{"formula": "Tl₂HgPdCl₆", "sg": "C2/m", "xc": "r²SCAN+rVV10", "energy offset between the first and second valence bands [eV]": 0.34}
{"formula": "Mg3FeRh4", "sg": "Pmmm", "xc": "r²SCAN", "plasma energy ħω_p [eV]": 4.46, "√⟨v_F²⟩ [×10⁵ m/s]": 5.82, "ρ·λ [×10⁻¹⁶ Ω m²]": 15.4, "minimum plasma frequency [eV]": 2.27, "largest intraband plasma frequency [eV]": 6.11, "ρ0λ along the best axis [×10⁻¹⁶ Ω m²]": 8.47}
{"formula": "CdInPSe", "sg": "R3m", "xc": "r²SCAN", "shear modulus [GPa]": 24, "elastic modulus [GPa]": 64}
{"formula": "NaGaMo2O8", "sg": "C2/c", "xc": "r²SCAN + SOC", "valence-band spin splitting [meV]": 0.00, "VB spin-splitting coefficient α [eV Å]": 0.00, "energy separation of the spin-split conduction bands [meV]": 0.00, "linear spin-splitting coefficient of the conduction band [eV Å]": 0.00}
{"formula": "Ti2Se", "sg": "Pnma", "xc": "r²SCAN", "magnetic moment [Bohr magnetons per atom]": 0.00}
{"formula": "Ba8As5Cl", "sg": "I-4", "xc": "r²SCAN+rVV10", "per-atom electron population of the occupied Ba(5p) states": 6.0, "DOS-weighted average of E − E_VBM over occupied Ba 5p states [eV]": -13.21, "per-atom electron population of the occupied As(4s) states": 1.8, "DOS-weighted average of E − E_VBM over occupied As 4s states [eV]": -8.76, "per-atom electron population of the occupied As(4p) states": 5.0, "DOS-weighted average of E − E_VBM over occupied As 4p states [eV]": -0.84}
{"formula": "Cs₂PbMgBr₆", "sg": "Fm3̄m", "xc": "r²SCAN+rVV10", "conduction-band effective mass [m0]": 0.37}
{"formula": "sulvanite-type copper tantalum sulfide", "sg": "P4̄3m", "case": "tantalum-on-copper antisite defect", "xc": "r²SCAN with HSE06 band edges", "unpaired-electron count n_unp at a net charge of +2": 0.00, "unpaired-electron count n_unp at a net charge of +1": 1, "unpaired-electron count n_unp at a net charge of 0": 0.00, "unpaired-electron count n_unp at a net charge of -1": 1}